First-principles data

formula & symmetry & functional & result \\
\hline
trigonal TlNiRuCl6 & P312, #149 & HSE & sizes of the largest moments within atomic spheres (Ni) 1.68 μB; sizes of the largest moments within atomic spheres (Ru) 0.74 μB \\
rhombohedral YBiFe2O6 & R3, #146 & HSE & sizes of the largest moments within atomic spheres (Fe) 3.98 μB \\